Formula; Space group; Functional; Result
LaY4N5; R-3m; SevenNet-0 (machine-learned potential); volume of the unit cell (hexagonal axes, Z = 3) 466.5 Å³
Ag₂Ba₂Zn₃; C2/m; r2SCAN; "unit-cell volume 382.3 Å³; number of atoms in the cell 14"
Ca2Pd3Be; R-3m; r2SCAN; "unit cell volume (hexagonal axes) 951.5 Å³; number of formula units Z 9"
O₁₆Ti₃V₁₀; Pm3̄n; r²SCAN+U; unit cell volume (58 atoms) 592.2 Å³
Br₃Cl₄Cs₄ISr₂; Amm2; r2SCAN; "unit cell volume 1187 Å³; number of formula units Z 2; volume per atom 42.39 Å³"
AlCo₂Ge₂; P3̄m1; r2SCAN; "unit-cell volume 66.15 Å³; number of atoms in the cell 5"
Ti2Nb3Ru5; C2/m; r2SCAN; volume of the conventional unit cell (Z = 2) 304.3 Å³
O₄SiSn; P2; PET-MAD-S 1.6 (machine-learned potential); "conventional cell volume 271.2 Å³; number of atoms in the cell 18"